First-principles data

Q: What does r²SCAN + SOC give for ordered Ga0.75Al0.25P in P-43m?
A: The undoped Seebeck coefficient (900 K) is -75 μV/K.

Q: What does HSE06 + SOC give for Ga3AsTe2Se in Cm?
A: The undoped Seebeck coefficient (900 K) is -449 μV/K.

Q: What does r²SCAN + SOC give for CuInTeS in I212121 (remark: The undoped crystal's own electrons and holes change the coefficient by 10 μV/K or more up to 10¹⁸ per cm³ at 300 K, up to 10¹⁹ at 600 K and up to 10²⁰ at 900 K, and the second set's often at heavier doping and lower temperature too. Those values, of which some even have their sign reversed, hang on the gap, and on giving electrons and holes the same relaxation time. r2SCAN usually makes a gap too narrow. HSE06 gives these bands a gap of 0.71 eV)?
A: The undoped Seebeck coefficient (c, 300 K) is -231 μV/K, the undoped Seebeck coefficient (c, 600 K) is -131 μV/K and the undoped Seebeck coefficient (c, 900 K) is -104 μV/K.

Q: What does r²SCAN + SOC give for HgAs2O6 in P-31m?
A: The undoped Seebeck coefficient (a, 900 K) is -536 μV/K and the undoped Seebeck coefficient (c, 900 K) is -354 μV/K.

Q: What does HSE06 + SOC give for Bi3InTe6 in R3m?
A: The undoped Seebeck coefficient (a, 300 K) is -51 μV/K, the undoped Seebeck coefficient (a, 600 K) is -56 μV/K and the undoped Seebeck coefficient (a, 900 K) is -72 μV/K.

Task: estimate the HSE06 + SOC result for Sr2GeN2 in Cmce.
Answer: undoped Seebeck coefficient (c, 300 K) -1 μV/K

Task: estimate the r²SCAN + SOC result for RhSi in Pnma (remark: The undoped crystal's own electrons and holes change the coefficient by 10 μV/K or more up to 10²¹ per cm³ at 300 K, up to 10²¹ at 600 K and up to 10²¹ at 900 K, and the second set's often at heavier doping and lower temperature too. Those values, of which some even have their sign reversed, hang on the overlap, and on giving electrons and holes the same relaxation time. HSE06 gives these bands no gap).
Answer: undoped Seebeck coefficient (300 K) -16 μV/K, undoped Seebeck coefficient (600 K) -20 μV/K and undoped Seebeck coefficient (900 K) -20 μV/K

Q: What does r²SCAN + SOC give for Cu2CdSnSe2S2 in Fmm2 (remark: The undoped crystal's own electrons and holes change the coefficient by 10 μV/K or more up to 10¹⁸ per cm³ at 300 K, up to 10¹⁹ at 600 K and up to 10²⁰ at 900 K, and the second set's often at heavier doping and lower temperature too. Those values, of which some even have their sign reversed, hang on the gap, and on giving electrons and holes the same relaxation time. r2SCAN usually makes a gap too narrow. HSE06 gives these bands a gap of 0.82 eV)?
A: The undoped Seebeck coefficient (300 K) is -241 μV/K, the undoped Seebeck coefficient (600 K) is -116 μV/K and the undoped Seebeck coefficient (900 K) is -82 μV/K.